Simulation summary

According to r²SCAN, Ca2Zn3CdSe2Te4 (C2, no. 5) has an average distance from the Ca site to its 4 nearest neighbors of 2.924 angstrom.